r²SCAN+rVV10 run on K2TeAt4 (space group No. 139) finished: number of electrons in occupied 6p states per At atom = 5.4, VBM-referenced center of mass of the occupied At 6p partial DOS = -1.76 eV
r2SCAN run on Ni4Ga3 (space group No. 148) finished: number of electrons in occupied 3d states per Ni atom = 8.9, occupied Ni 3d band centre relative to EF = -2.05 eV, number of electrons in occupied 4s states per Ga atom = 1.1, occupied Ga 4s band centre relative to EF = -7.73 eV, number of electrons in occupied 4p states per Ga atom = 2.4, occupied Ga 4p band centre relative to EF = -4.62 eV
r2SCAN run on Pt2RhSn (space group P4/mmm) finished: number of electrons in occupied 5p states per Sn atom = 2.5, occupied Sn 5p band centre relative to EF = -4.93 eV
r2SCAN run on Ba2Sc2Sn2O (space group No. 139) finished: number of electrons in occupied 5p states per Ba atom = 6.0, occupied Ba 5p band centre relative to EF = -14.13 eV, number of electrons in occupied 3d states per Sc atom = 1.6, occupied Sc 3d band centre relative to EF = -2.57 eV, number of electrons in occupied 5s states per Sn atom = 1.6, occupied Sn 5s band centre relative to EF = -7.26 eV
r²SCAN+U run on NaUF5·H2O (space group No. 14) finished: number of electrons in occupied 1s states per H atom = 0.3, VBM-referenced center of mass of the occupied H 1s partial DOS = -7.71 eV, number of electrons in occupied 2p states per F atom = 5.5, VBM-referenced center of mass of the occupied F 2p partial DOS = -4.34 eV
r2SCAN run on Ce2Co12P7 (space group P-6) finished: number of electrons in occupied 5d states per Ce atom = 2.9, occupied Ce 5d band centre relative to EF = -3.62 eV, number of electrons in occupied 4f states per Ce atom = 1.1, occupied Ce 4f band centre relative to EF = -1.22 eV, number of electrons in occupied 3d states per Co atom = 7.9, occupied Co 3d band centre relative to EF = -2.26 eV
r2SCAN run on Y8PtSe4S3 (space group No. 166) finished: number of electrons in occupied 4d states per Y atom = 2.1, number of electrons in occupied 5d states per Pt atom = 8.9, occupied Pt 5d band centre relative to EF = -3.90 eV, number of electrons in occupied 4p states per Se atom = 4.7, occupied Se 4p band centre relative to EF = -4.84 eV, number of electrons in occupied 3p states per S atom = 4.7
r2SCAN run on ordered AlAs0.5P0.5 (space group No. 115) finished: number of electrons in occupied 3p states per Al atom = 1.7, number of electrons in occupied 4s states per As atom = 1.4, VBM-referenced center of mass of the occupied As 4s partial DOS = -10.59 eV, number of electrons in occupied 4p states per As atom = 3.9, VBM-referenced center of mass of the occupied As 4p partial DOS = -2.35 eV, number of electrons in occupied 3p states per P atom = 4.0
r2SCAN run on SrRh2Sb2 (space group No. 129) finished: number of electrons in occupied 4d states per Rh atom = 8.6, occupied Rh 4d band centre relative to EF = -2.59 eV, number of electrons in occupied 5s states per Sb atom = 1.6, occupied Sb 5s band centre relative to EF = -10.10 eV, number of electrons in occupied 5p states per Sb atom = 3.5, occupied Sb 5p band centre relative to EF = -3.70 eV
r²SCAN+rVV10 run on La5InTe8 (space group No. 82) finished: number of electrons in occupied 5d states per La atom = 1.9, number of electrons in occupied 4f states per La atom = 0.2, VBM-referenced center of mass of the occupied La 4f partial DOS = -1.71 eV, number of electrons in occupied 5s states per In atom = 1.9, VBM-referenced center of mass of the occupied In 5s partial DOS = -3.15 eV, number of electrons in occupied 5p states per In atom = 1.2
r²SCAN+rVV10 run on C5H6ClN3 (space group No. 14) finished: number of electrons in occupied 3p states per Cl atom = 5.1, VBM-referenced center of mass of the occupied Cl 3p partial DOS = -3.42 eV
r²SCAN+U run on Mn3Fe2Sn(PO4)6 (space group No. 1) finished: number of electrons in occupied 3d states per Mn atom = 4.8, VBM-referenced center of mass of the occupied Mn 3d partial DOS = -4.40 eV, number of electrons in occupied 3d states per Fe atom = 6.1, VBM-referenced center of mass of the occupied Fe 3d partial DOS = -3.29 eV, number of electrons in occupied 5s states per Sn atom = 0.6, VBM-referenced center of mass of the occupied Sn 5s partial DOS = -9.55 eV